{"compound": "monoclinic MoLi₃Cl₆", "space_group": "Cm, monoclinic", "method": "DFT-r2SCAN", "magnetic moment [μB/formula unit]": 0.00}
{"compound": "monoclinic TeO₂", "space_group": "P2₁/m, monoclinic", "method": "r²SCAN+D4", "magnetic moment [μB/formula unit]": 0.00}
{"compound": "orthorhombic Tl₂CsCl₃", "space_group": "Cmcm, orthorhombic", "method": "DFT-PBE", "magnetic moment [μB/formula unit]": 0.00}
{"compound": "trigonal Fe₂SrBa₃S₉", "space_group": "P3m1, trigonal", "method": "r²SCAN+SOC", "remark": "not the ground state", "magnetic moment [μB/formula unit]": 0.16}
{"compound": "rhombohedral ReTi₂La₄O₁₂", "space_group": "R3̄, rhombohedral", "method": "DFT-HSE06", "magnetic moment [μB/formula unit]": 0.00}
{"compound": "triclinic CoNa₅O₄F₂", "space_group": "P1̄, triclinic", "method": "DFT-HSE06", "magnetic moment [μB/formula unit]": 0.00}
{"compound": "hexagonal FeInZn₂O₅", "space_group": "P6₃/mmc, hexagonal", "method": "DFT-r2SCAN", "remark": "other calculations of this phase find no net moment", "magnetic moment [μB/formula unit]": 5.00}
{"compound": "monoclinic NiP₄", "space_group": "P2₁/c, monoclinic", "method": "DFT-r2SCAN", "magnetic moment [μB/formula unit]": 0.00}
{"compound": "cubic RuKRb₂F₆", "space_group": "Fm3̄m, cubic", "method": "DFT-HSE06", "remark": "another spin order may be lower", "magnetic moment [μB/formula unit]": 1.0}
{"compound": "cubic SiC₂N₄", "space_group": "Pn3̄m, cubic", "method": "DFT-HSE06", "magnetic moment [μB/formula unit]": 0.00}
{"compound": "KBaCu4S4", "space_group": "Cmmm", "method": "DFT-r2SCAN", "magnetic moment [μB/formula unit]": 0.00}
{"compound": "tetragonal MnTiSc₂Si₂", "space_group": "P4̄m2, tetragonal", "method": "PBEsol+SOC", "magnetic moment [μB/formula unit]": 0.57}
{"compound": "orthorhombic ReW₃B₄", "space_group": "Imm2, orthorhombic", "method": "DFT-r2SCAN", "magnetic moment [μB/formula unit]": 0.00}
{"compound": "BaFe2Ga2O7", "space_group": "C2/c", "method": "DFT-r2SCAN", "magnetic moment [μB/formula unit]": 0.00}
{"compound": "Ag2BiGeO5", "space_group": "P-3", "method": "r²SCAN+rVV10", "magnetic moment [μB/formula unit]": 0.00}
{"compound": "tetragonal MnNb₂B₂", "space_group": "P4/mbm, tetragonal", "method": "DFT-r2SCAN", "magnetic moment [μB/formula unit]": 0.00}
{"compound": "tetragonal PdNd₂O₄", "space_group": "I4/mmm, tetragonal", "method": "DFT-HSE06", "remark": "other calculations of this phase find no net moment", "magnetic moment [μB/formula unit]": 5.99}
{"compound": "tetragonal BiMg₂K₂Sb", "space_group": "P4mm, tetragonal", "method": "DFT-r2SCAN", "magnetic moment [μB/formula unit]": 0.00}
{"compound": "hexagonal AlNi₃", "space_group": "P6̄m2, hexagonal", "method": "DFT-PBE", "magnetic moment [μB/formula unit]": 0.50}
{"compound": "FeNiZnSn", "space_group": "P4mm", "method": "DFT-PBE", "remark": "another spin order may be lower", "magnetic moment [μB/formula unit]": 2.43}
{"compound": "monoclinic SrCaO₄", "space_group": "C2, monoclinic", "method": "r²SCANh", "magnetic moment [μB/formula unit]": 0.00}
{"compound": "rhombohedral CrCdBa₃O₆", "space_group": "R3̄c, rhombohedral", "method": "DFT-r2SCAN", "magnetic moment [μB/formula unit]": 0.00}
{"compound": "Mn2Cu3NiO6", "space_group": "C2/m", "method": "DFT-r2SCAN", "remark": "another spin order may be lower", "magnetic moment [μB/formula unit]": 9.0}
{"compound": "LiCl·H2O", "space_group": "Imma", "method": "DFT-r2SCAN", "magnetic moment [μB/formula unit]": 0.00}
{"compound": "orthorhombic Ga₂Ni₃Ge", "space_group": "Immm, orthorhombic", "method": "DFT-r2SCAN", "magnetic moment [μB/formula unit]": 0.00}
{"compound": "La4Fe3O12", "space_group": "P2/m", "method": "r²SCAN+U", "remark": "the magnetic order is undecided", "magnetic moment [μB/formula unit]": 4.00}
{"compound": "tetragonal Al₅MnNb₂", "space_group": "P4/nmm, tetragonal", "method": "DFT-r2SCAN", "magnetic moment [μB/formula unit]": 0.00}
{"compound": "monoclinic Zn₂NaCl₅", "space_group": "P2₁, monoclinic", "method": "r²SCAN+rVV10", "magnetic moment [μB/formula unit]": 0.00}
{"compound": "tetragonal Fe₂Cr₃N", "space_group": "P4₁2₁2, tetragonal", "method": "DFT-r2SCAN", "magnetic moment [μB/formula unit]": 2.6}
{"compound": "fluorite-type LaH₂", "method": "BEEF-vdW", "magnetic moment [μB/formula unit]": 0.00}
{"compound": "orthorhombic BiSn₂K₂As", "space_group": "Pmc2₁, orthorhombic", "method": "DFT-HSE06", "magnetic moment [μB/formula unit]": 0.00}
{"compound": "orthorhombic MnLi₂O₂", "space_group": "Immm, orthorhombic", "method": "rSCAN", "remark": "not the ground state; doubtful: the run may have ended in a false, metastable or unconverged electronic or spin state", "magnetic moment [μB/formula unit]": 3.00}